{"compound": "orthorhombic MoRhP", "space_group": "Pnma", "method": "HISS", "calculated bandgap [eV]": 0.0}
{"compound": "CaY2PdO6", "space_group": "P21/c", "method": "DFT-r2SCAN", "shortest Pd–O bond length [Å]": 1.99, "shortest Ca–O bond length [Å]": 2.22, "shortest Y–O bond length [Å]": 2.24}
{"compound": "tetragonal Sn(110) on hexagonal NbN(10-11), lattice match 4", "method": "r2SCAN+rVV10", "work of separation per unit area [J/m2]": 2.63, "minimum atom–atom distance between film and substrate [Å]": 2.91, "contact potential difference Φ(Sn) − Φ(NbN) [eV]": 0.940}
{"compound": "Ag3CdIn4", "space_group": "P1", "method": "r2SCAN+rVV10", "magnetic moment [Bohr magnetons per atom]": 0.0}
{"compound": "orthorhombic BaTm2CoO5", "space_group": "Pnma", "method": "r2SCAN+U", "net magnetic moment excluding 4f moments [μB per formula unit]": 0.00}
{"compound": "monoclinic Mo4Cr4Mn4Si23", "space_group": "C2", "method": "DFT-r2SCAN", "crystallographic density Dx [g cm⁻³]": 5.63, "E_compound − E_competing phases [meV/atom]": 74, "energy of cohesion [eV atom⁻¹]": 4.74}
{"compound": "rhombohedral Ga4Al12GeAs15", "space_group": "R3m", "method": "DFT-r2SCAN", "magnetic moment [Bohr magnetons per atom]": 0.0}
{"compound": "valentinite (Sb2O3)", "system": "Eu dopant on a Sb site", "method": "r2SCAN with HSE06 band edges", "remark": "further charges may be stable", "number of unpaired spins in charge state 0": 6, "number of unpaired spins in charge state -1": 7}